{"formula": "Ag7Au3Sn", "sg": "No. 156", "xc": "r²SCAN", "electrons per atom (filled shells, Sn 5p)": 3.2, "band centre from the Fermi level (filled shells, Sn 5p) [eV]": -3.81}
{"formula": "RuAuSb6", "sg": "C2/m", "xc": "r2SCAN+rVV10", "electrons per atom (filled shells, Ru 4d)": 7.6, "band centre from the Fermi level (filled shells, Ru 4d) [eV]": -2.70, "electrons per atom (filled shells, Au 5d)": 9.5, "band centre from the Fermi level (filled shells, Au 5d) [eV]": -5.89, "electrons per atom (filled shells, Sb 5s)": 1.7, "band centre from the Fermi level (filled shells, Sb 5s) [eV]": -9.80}
{"formula": "Ba6NiAg3", "sg": "No. 14", "xc": "r²SCAN", "electrons per atom (filled shells, Ba 5p)": 6.0, "band centre from the Fermi level (filled shells, Ba 5p) [eV]": -14.40, "electrons per atom (filled shells, Ni 3d)": 9.2, "band centre from the Fermi level (filled shells, Ni 3d) [eV]": -1.49, "electrons per atom (filled shells, Ag 4d)": 9.9, "band centre from the Fermi level (filled shells, Ag 4d) [eV]": -4.92}
{"formula": "MgAg4Al2", "sg": "No. 139", "xc": "r²SCAN", "electrons per atom (filled shells, Ag 4d)": 9.8, "band centre from the Fermi level (filled shells, Ag 4d) [eV]": -5.66, "electrons per atom (filled shells, Al 3p)": 2.9, "band centre from the Fermi level (filled shells, Al 3p) [eV]": -3.55}
{"formula": "TlCu2Br8", "sg": "No. 2", "xc": "r2SCAN+rVV10", "electrons per atom (filled shells, Tl 6s)": 1.2, "band centre from the valence band top (filled shells, Tl 6s) [eV]": -6.28, "electrons per atom (filled shells, Tl 6p)": 1.4, "electrons per atom (filled shells, Cu 3d)": 9.5, "band centre from the valence band top (filled shells, Cu 3d) [eV]": -2.32, "electrons per atom (filled shells, Br 4p)": 5.3}
{"formula": "K2TlTiBr6", "sg": "No. 2", "xc": "r2SCAN+U+rVV10", "electrons per atom (filled shells, K 3p)": 6.0, "band centre from the valence band top (filled shells, K 3p) [eV]": -13.10, "electrons per atom (filled shells, Tl 6s)": 1.9, "band centre from the valence band top (filled shells, Tl 6s) [eV]": -3.99, "electrons per atom (filled shells, Tl 6p)": 0.9, "electrons per atom (filled shells, Ti 3d)": 2.4}
{"formula": "CuCrTe4", "sg": "No. 10", "xc": "r2SCAN+rVV10", "electrons per atom (filled shells, Cu 3d)": 9.7, "band centre from the Fermi level (filled shells, Cu 3d) [eV]": -3.65, "electrons per atom (filled shells, Cr 3d)": 4.9, "band centre from the Fermi level (filled shells, Cr 3d) [eV]": -2.53, "electrons per atom (filled shells, Te 5s)": 1.9, "band centre from the Fermi level (filled shells, Te 5s) [eV]": -11.68}
{"formula": "MgAl10O16", "sg": "R3m", "xc": "r²SCAN", "electrons per atom (filled shells, Al 3p)": 0.7, "band centre from the valence band top (filled shells, Al 3p) [eV]": -3.98, "electrons per atom (filled shells, O 2p)": 5.2, "band centre from the valence band top (filled shells, O 2p) [eV]": -2.87}